When MnAl2I2Br6 (C2/m, monoclinic) is calculated with r2SCAN+U+rVV10, the net moment is 0.00 μB per atom.
We ran r2SCAN+U on MnPaAsO6 (P-31c, trigonal) and found that its net moment is 0.00 μB per atom.
We ran r²SCAN on Ni5Si (P-62m, hexagonal) and found that its net moment is 0.00 μB per atom.
When NbCoNiAl (F-43m, cubic) is calculated with optB86b-vdW, the net moment is 0.20 μB per atom.